DFT results

r2SCAN+rVV10 predicts that Ca2Mn2Si2C (I4/mmm) (remark: metallic, and in good metals electrons carry most of the heat) has a Pugh's ratio B/G of 1.31, a vl of 6.42 km/s, a speed of sound (transverse waves) of 3.95 km/s, a Debye sound velocity vD of 4.36 km/s, a Debye temperature θD of 502 K and a κL,min of 1.2 W/m-K.

r2SCAN gives LaMoO4F (C2/m) a Pugh's ratio B/G of 3.84, a vl of 4.59 km/s, a speed of sound (transverse waves) of 2.02 km/s, a Debye sound velocity vD of 2.28 km/s, a Debye temperature θD of 256 K and a κL,min of 0.68 W/m-K.

r2SCAN predicts that ZrNiGa2 (No. 107) (remark: metallic, and in good metals electrons carry most of the heat) has a Pugh's ratio B/G of 1.80, a vl of 5.63 km/s, a speed of sound (transverse waves) of 3.18 km/s, a Debye sound velocity vD of 3.54 km/s, a Debye temperature θD of 424 K and a κL,min of 1.1 W/m-K.

r2SCAN gives Hf3ZrGa2 (No. 42) (remark: metallic, and in good metals electrons carry most of the heat) a Pugh's ratio B/G of 1.75, a vl of 4.47 km/s, a speed of sound (transverse waves) of 2.55 km/s, a Debye sound velocity vD of 2.83 km/s, a Debye temperature θD of 312 K and a κL,min of 0.73 W/m-K.

r2SCAN predicts that La3Y12Sc (No. 123) (remark: metallic, and in good metals electrons carry most of the heat) has a Pugh's ratio B/G of 1.47, a vl of 3.89 km/s, a speed of sound (transverse waves) of 2.32 km/s, a Debye sound velocity vD of 2.57 km/s, a Debye temperature θD of 236 K and a κL,min of 0.45 W/m-K.

r2SCAN predicts that Y4IrIn (No. 216) (remark: metallic, and in good metals electrons carry most of the heat) has a Pugh's ratio B/G of 2.14, a vl of 4.01 km/s, a speed of sound (transverse waves) of 2.15 km/s, a Debye sound velocity vD of 2.40 km/s, a Debye temperature θD of 239 K and a κL,min of 0.52 W/m-K.

r2SCAN+rVV10 predicts that MgAl2Se4 (No. 82) has a Pugh's ratio B/G of 1.88, a vl of 4.31 km/s, a speed of sound (transverse waves) of 2.40 km/s, a Debye sound velocity vD of 2.67 km/s, a Debye temperature θD of 272 K and a κL,min of 0.59 W/m-K.

r2SCAN predicts that Y5CuAu4 (No. 123) (remark: metallic, and in good metals electrons carry most of the heat) has a Pugh's ratio B/G of 2.58, a vl of 3.79 km/s, a speed of sound (transverse waves) of 1.92 km/s, a Debye sound velocity vD of 2.15 km/s, a Debye temperature θD of 226 K and a κL,min of 0.53 W/m-K.

r2SCAN+U gives Ba2La2CoTe2O12 (No. 148) a Pugh's ratio B/G of 2.02, a vl of 5.16 km/s, a speed of sound (transverse waves) of 2.81 km/s, a Debye sound velocity vD of 3.14 km/s, a Debye temperature θD of 390 K and a κL,min of 1.0 W/m-K.

r2SCAN gives Hf3MnAl3Si2 (No. 189) (remark: metallic, and in good metals electrons carry most of the heat) a Pugh's ratio B/G of 1.49, a vl of 5.59 km/s, a speed of sound (transverse waves) of 3.32 km/s, a Debye sound velocity vD of 3.68 km/s, a Debye temperature θD of 432 K and a κL,min of 1.1 W/m-K.

r2SCAN predicts that Ca2Mg5Zn5 (Pmmm) (remark: metallic, and in good metals electrons carry most of the heat) has a Pugh's ratio B/G of 1.28, a vl of 5.17 km/s, a speed of sound (transverse waves) of 3.19 km/s, a Debye sound velocity vD of 3.52 km/s, a Debye temperature θD of 380 K and a κL,min of 0.85 W/m-K.

r2SCAN predicts that CuAg4Zn5 (No. 123) (remark: metallic, and in good metals electrons carry most of the heat) has a Pugh's ratio B/G of 4.11, a vl of 4.02 km/s, a speed of sound (transverse waves) of 1.72 km/s, a Debye sound velocity vD of 1.95 km/s, a Debye temperature θD of 235 K and a κL,min of 0.69 W/m-K.